Simulation summary

1. cubic perovskite PbMoO3 [Pm-3m]: r²SCAN spectral bandwidth of optical hyperbolicity 0.72 eV, chroma √(a*² + b*²) 21, L* 62, CIE a* 0.00, CIELAB b* 21, minimum principal-axis plasma energy ħω_p,min 1.99 eV
2. LiIn3Bi [I4mm]: r2SCAN+rVV10 spectral bandwidth of optical hyperbolicity 0.00 eV, chroma √(a*² + b*²) 0.00, L* 93, CIE a* 0.00, CIELAB b* 0.00, minimum principal-axis plasma energy ħω_p,min 5.39 eV
3. beta-LiPb: r2SCAN+rVV10 spectral bandwidth of optical hyperbolicity 0.00 eV, chroma √(a*² + b*²) 1, L* 99, CIE a* 0.00, CIELAB b* 1, minimum principal-axis plasma energy ħω_p,min 9.67 eV
4. NaPb3 [Pm-3m]: r²SCAN spectral bandwidth of optical hyperbolicity 0.00 eV, chroma √(a*² + b*²) 3, L* 93, CIE a* 0.00, CIELAB b* 3, minimum principal-axis plasma energy ħω_p,min 7.21 eV
5. Pd3SnPo [P-6m2]: r²SCAN spectral bandwidth of optical hyperbolicity 0.00 eV, chroma √(a*² + b*²) 7, L* 78, CIE a* 7, CIELAB b* 1, minimum principal-axis plasma energy ħω_p,min 5.08 eV
6. HfCu4Be [R3m]: r²SCAN spectral bandwidth of optical hyperbolicity 0.00 eV, chroma √(a*² + b*²) 5, L* 85, CIE a* -1, CIELAB b* 5, minimum principal-axis plasma energy ħω_p,min 1.84 eV
7. MgAlGe [P4/nmm]: r²SCAN spectral bandwidth of optical hyperbolicity 0.00 eV, chroma √(a*² + b*²) 17, L* 73, CIE a* 8, CIELAB b* -16, minimum principal-axis plasma energy ħω_p,min 5.01 eV
8. ScPtSi [Pnma]: r²SCAN spectral bandwidth of optical hyperbolicity 0.00 eV, chroma √(a*² + b*²) 3, L* 72, CIE a* 3, CIELAB b* 1, minimum principal-axis plasma energy ħω_p,min 3.12 eV
9. BiThSe [P4/nmm]: r2SCAN+rVV10 spectral bandwidth of optical hyperbolicity 0.62 eV, chroma √(a*² + b*²) 7, L* 68, CIE a* -1, CIELAB b* -7, minimum principal-axis plasma energy ħω_p,min 1.51 eV
10. CsRu2As2 [I4/mmm]: r²SCAN spectral bandwidth of optical hyperbolicity 0.00 eV, chroma √(a*² + b*²) 4, L* 70, CIE a* -4, CIELAB b* 1, minimum principal-axis plasma energy ħω_p,min 1.39 eV
11. LiMgPt [F-43m]: r²SCAN spectral bandwidth of optical hyperbolicity 0.00 eV, chroma √(a*² + b*²) 11, L* 81, CIE a* -10, CIELAB b* 4, minimum principal-axis plasma energy ħω_p,min 5.58 eV
12. MgNiB [Pnma]: r²SCAN spectral bandwidth of optical hyperbolicity 0.00 eV, chroma √(a*² + b*²) 2, L* 81, CIE a* 2, CIELAB b* 1, minimum principal-axis plasma energy ħω_p,min 3.54 eV
13. CaMg2Pd [Cmcm]: r²SCAN spectral bandwidth of optical hyperbolicity 0.00 eV, chroma √(a*² + b*²) 13, L* 88, CIE a* -1, CIELAB b* 13, minimum principal-axis plasma energy ħω_p,min 4.64 eV
14. CuAu2Sn3Sb3 [R3m]: r²SCAN spectral bandwidth of optical hyperbolicity 0.00 eV, chroma √(a*² + b*²) 0.00, L* 91, CIE a* 0.00, CIELAB b* 0.00, minimum principal-axis plasma energy ħω_p,min 5.26 eV
15. PdCu2Al6 [P-62m]: r²SCAN spectral bandwidth of optical hyperbolicity 0.00 eV, chroma √(a*² + b*²) 3, L* 85, CIE a* 1, CIELAB b* -3, minimum principal-axis plasma energy ħω_p,min 6.01 eV
16. TiRuSi [Pnma]: r2SCAN+rVV10 spectral bandwidth of optical hyperbolicity 0.00 eV, chroma √(a*² + b*²) 0.00, L* 78, CIE a* 0.00, CIELAB b* 0.00, solar absorptivity of a planar surface 45 %
17. Ni2AsPo2 [P63/mmc]: r2SCAN+rVV10 spectral bandwidth of optical hyperbolicity 0.00 eV, chroma √(a*² + b*²) 4, L* 80, CIE a* 2, CIELAB b* 4, minimum principal-axis plasma energy ħω_p,min 2.54 eV
18. RhPdGa [Pnma]: r²SCAN spectral bandwidth of optical hyperbolicity 0.00 eV, chroma √(a*² + b*²) 5, L* 82, CIE a* 1, CIELAB b* 5, minimum principal-axis plasma energy ħω_p,min 3.02 eV
19. SrCd2Al2 [I4/mmm]: r2SCAN+rVV10 spectral bandwidth of optical hyperbolicity 0.00 eV, chroma √(a*² + b*²) 8, L* 80, CIE a* 8, CIELAB b* 0.00, minimum principal-axis plasma energy ħω_p,min 5.04 eV
20. Ni2CdIn8 [Cmmm]: r²SCAN spectral bandwidth of optical hyperbolicity 0.03 eV, chroma √(a*² + b*²) 2, L* 85, CIE a* 1, CIELAB b* 2, minimum principal-axis plasma energy ħω_p,min 2.73 eV
21. CaYPt2P2 [P-6m2]: r2SCAN+rVV10 spectral bandwidth of optical hyperbolicity 0.00 eV, chroma √(a*² + b*²) 10, L* 74, CIE a* -1, CIELAB b* 10, minimum principal-axis plasma energy ħω_p,min 2.13 eV
22. SrPdSn3 [I4mm]: r²SCAN spectral bandwidth of optical hyperbolicity 0.00 eV, L* 80, minimum principal-axis plasma energy ħω_p,min 3.87 eV
23. PdSn4 [Im-3m]: r²SCAN spectral bandwidth of optical hyperbolicity 0.00 eV, chroma √(a*² + b*²) 4, L* 92, CIE a* 2, CIELAB b* 4, minimum principal-axis plasma energy ħω_p,min 8.34 eV
24. LiPdGa2 [Fm-3m]: r²SCAN spectral bandwidth of optical hyperbolicity 0.00 eV, chroma √(a*² + b*²) 6, L* 78, CIE a* -1, CIELAB b* -6, minimum principal-axis plasma energy ħω_p,min 7.24 eV
25. TiReMn [P-3m1]: r²SCAN spectral bandwidth of optical hyperbolicity 0.00 eV, chroma √(a*² + b*²) 2, L* 83, CIE a* 2, CIELAB b* 0.00, minimum principal-axis plasma energy ħω_p,min 4.12 eV
26. YSb2Te [Cmcm]: r²SCAN spectral bandwidth of optical hyperbolicity 0.16 eV, chroma √(a*² + b*²) 3, L* 79, CIE a* -1, CIELAB b* 2, minimum principal-axis plasma energy ħω_p,min 1.26 eV
27. Sr2IrSiC6 [P-6m2]: r²SCAN spectral bandwidth of optical hyperbolicity 0.79 eV, chroma √(a*² + b*²) 17, L* 77, CIE a* 13, CIELAB b* 12, minimum principal-axis plasma energy ħω_p,min 0.94 eV
28. NaBaPo3 [Cmcm]: r2SCAN+rVV10 spectral bandwidth of optical hyperbolicity 2.88 eV, chroma √(a*² + b*²) 4, L* 70, CIE a* -3, CIELAB b* 3, minimum principal-axis plasma energy ħω_p,min 0.76 eV
29. CaGeAs [Cmcm]: r²SCAN spectral bandwidth of optical hyperbolicity 1.33 eV, chroma √(a*² + b*²) 2, L* 59, CIE a* 0.00, CIELAB b* -2, minimum principal-axis plasma energy ħω_p,min 1.42 eV
30. NaBa2Au3 [P-3m1]: r²SCAN spectral bandwidth of optical hyperbolicity 0.00 eV, chroma √(a*² + b*²) 22, L* 48, CIE a* 13, CIELAB b* -18, minimum principal-axis plasma energy ħω_p,min 3.52 eV
31. ordered SrIn2.5Al0.5 [P4/mmm]: r²SCAN spectral bandwidth of optical hyperbolicity 0.00 eV, chroma √(a*² + b*²) 1, L* 93, CIE a* 0.00, CIELAB b* 1, minimum principal-axis plasma energy ħω_p,min 6.22 eV
32. PdTe4Se3 [R-3m]: r2SCAN+rVV10 spectral bandwidth of optical hyperbolicity 0.00 eV, chroma √(a*² + b*²) 1, L* 94, CIE a* -1, CIELAB b* 1, minimum principal-axis plasma energy ħω_p,min 6.40 eV